Calculated properties

C₃H₄CdIN₃S in P2₁/c, monoclinic
functional: r2SCAN+rVV10
calculated VBM–CBM gap: 3.91 eV

Cs₂KRhF₆ in Fm3̄m, cubic, negative charge carriers (e⁻)
functional: HSE06+SOC
peak relaxation-time-normalized power factor at 300 K: 15 ×10¹⁰ W/(m K² s)
peak relaxation-time-normalized power factor at 600 K: 17 ×10¹⁰ W/(m K² s)
peak relaxation-time-normalized power factor at 900 K: 15 ×10¹⁰ W/(m K² s)

SnTe(001) in Pnma, orthorhombic, top layer Sn, then Te, from the bulk band edges
functional: HSE06 hybrid DFT
surface EA: 3.86 eV
experimental value: SnTe (Fm-3m): surface electron affinity 4.2 eV (8e+20 carriers per cm³, from Al-Al2O3-SnTe junction, tunnelling)

Mn₃PtO₈ in R3̄m, rhombohedral
functional: r2SCAN+SOC
Pt orbital moment for magnetization along the c axis: 0.019 Bohr magnetons
orbital magnetic moment of manganese with spins along the a axis: -0.010 Bohr magnetons
orbital magnetic moment of platinum with spins along the a axis: -0.001 Bohr magnetons

alpha-Hg₂Te₂O₇
functional: r2SCAN meta-GGA
electron DOS effective mass: 2.0 m_e
conduction-band effective DOS at 300 K: 7.3e+19 cm^-3
spacing of the two lowest CBs: 0.13 eV
mh*: 8.0 m_e
DOS effective mass m*_DOS (holes): 11 m_e
effective DOS Nv (T = 300 K): 8.7e+20 cm^-3

interface between PdZn and SiGe (100)
functional: r2SCAN meta-GGA
interface energy: 0.72 J m⁻²

Sc₄AuPSe₂ in P2/m, monoclinic
functional: r2SCAN meta-GGA
average volume per atom: 20.4 Å³/atom

PbCrTcO6 in P312
functional: r2SCAN meta-GGA
effective DOS Nv (T = 300 K): 6.6e+19 cm^-3
valence-band separation Ev1 − Ev2 within the VBM spin channel: 0.20 eV
energy separation between the spin-up and spin-down valence-band maxima: 0.13 eV

Li2NiCl4 in Cmmm
functional: r2SCAN+U
E above hull: 0.0 meV per atom
crystallographic density Dx: 2.72 g/cm³

HfTiO₄ in P1, triclinic
functional: r2SCAN meta-GGA
remark: signs depend on the cell's orientation
r22 (electronic contribution): 0.63 pm/V
r43 (electronic contribution): 0.20 pm/V
r32 (electronic contribution): 0.18 pm/V
r61 (electronic contribution): 0.05 pm/V
r12 (electronic contribution): 0.05 pm/V
r11 (electronic contribution): 0.14 pm/V

Mg₂PdAu₄ in I4/mmm, tetragonal
functional: r2SCAN meta-GGA
shear elastic modulus: 40.2 GPa
modulus of elasticity: 108 GPa
Poisson's ratio: 0.34
crystallographic density Dx: 12.3 g/cm³
bulk modulus −V(∂P/∂V): 112 GPa
A^U: 0.73

CsPd₂Bi₂ in C2/m, monoclinic, Vac_Pd[0] defect, Pd-rich limit
functional: r2SCAN+rVV10
energy of formation with atoms fixed at their unrelaxed positions: 1.08 eV
Δμ_tot: 0.0 Bohr magnetons

Ga₂Se₃ in I4₁md, tetragonal, negative charge carriers (e⁻)
functional: r2SCAN+SOC
Seebeck coefficient α for a doping density of 1e+18/cm³ at 600 K: -620 μV K⁻¹
Seebeck coefficient α for a doping density of 1e+19/cm³ at 600 K: -423 μV K⁻¹
Seebeck coefficient α for a doping density of 1e+20/cm³ at 600 K: -232 μV K⁻¹
Seebeck coefficient α for a doping density of 1e+21/cm³ at 600 K: -86 μV K⁻¹

SrSnO₃ (010)/SrTiO₃ (100) interface
functional: r2SCAN+rVV10
remark: this method missed its lab check
VBO (SrSnO₃ − SrTiO₃): -0.39 eV
CBO (SrSnO₃ − SrTiO₃): 0.02 eV

CrSi in Cmcm, orthorhombic
functional: r2SCAN meta-GGA
largest atomic magnetic moment: 2.24 Bohr magnetons
volume magnetization μ0M: 0.00 T
Fermi-level spin polarization magnitude: 0.00 %
energy of the lowest non-ferromagnetic order relative to the ferromagnetic state: -43.3 meV per magnetic atom

Ti3Zn2N in P4132
functional: r2SCAN meta-GGA
volume magnetization μ0M: 0.33 T
spin polarisation at the Fermi level: -45 %